{"compound": "BaNOY", "space_group": "Pca2₁", "method": "r²SCAN", "unit cell volume [Å³]": 335.8, "number of formula units Z": 4}